film of RhSi on AlGaN2(0001) by r²SCAN with HSE06 band edges (remark: this method failed its lab check) → barrier height ΦBp 2.90 eV
MnRuRh4 (P4/mmm) by DFT-r2SCAN → magnitude of the Ru quadrupole coupling constant 13.4 MHz, max. NQR freq. (Ru) 4.03 MHz
Ruddlesden–Popper Cs2SnI2Cl2 (I4/mmm) by r²SCAN+rVV10 → bulk modulus K 18 GPa
Mg2BiSe (magnesium bismuth selenide) (R-3m, no. 166) by DFT-r2SCAN → ⟨q_Bader⟩(Mg) 1.61 e, ⟨q_Bader⟩(Bi) -1.47 e, ⟨q_Bader⟩(Se) -1.76 e
rock-salt barium oxide, at 1 GPa by LC-ωPBE → theoretical Eg 8.47 eV [expt.: BaO (Fm-3m) at ambient pressure: band gap = 4.2 eV (single crystal)]
Sr2Ca2Sb2O (I4/mmm, no. 139) by r²SCAN+rVV10 → Vzz at the O nucleus 1.85 ×10²¹ V/m², EFG asymmetry (O) 0.00, magnitude of the O quadrupole coupling constant 1.15 MHz, max. NQR freq. (O) 0.344 MHz
AcScTeO6 (P312, no. 149), (11-20) slab, 8.0 Å film by HISS → surface ionization energy 8.18 eV
PbHg3F8 (Pm-3m) by DFT-r2SCAN → Vzz at the Pb nucleus 0.00 ×10²¹ V/m², Vzz at the F nucleus -2.52 ×10²¹ V/m², EFG asymmetry (F) 0.00
ScTi4Ni4CuSn5 (R3m, no. 160) by DFT-HSE06 → enthalpy of formation -0.57 eV/atom
YMn2Al2C (yttrium manganese aluminum carbide) (P4/mmm, no. 123) by DFT-r2SCAN (remark: metallic, and in good metals electrons carry most of the heat) → B/G 1.37, P-wave velocity VP 6.51 km/s, transverse speed of sound 3.96 km/s, Debye velocity 4.38 km/s, Debye temperature 526 K, theoretical minimum κL 1.3 W/m·K
intermetallic LaMg4In2 (P42/mnm, no. 136) by DFT-r2SCAN → La 5d partial density of states at the Fermi level per eV per La atom 1.33, La 4f partial density of states at the Fermi level per eV per La atom 0.11, In 5s partial density of states at the Fermi level per eV per In atom 0.045, In 5p partial density of states at the Fermi level per eV per In atom 0.61
V2OF5 (P1, no. 1), at 300 K by r²SCAN+U → a-axis phonon thermal conductivity κph 5.7 W/m·K, lattice thermal conductivity κl in the b direction 5.8 W/m·K, lattice thermal conductivity along the c axis 7.2 W/m·K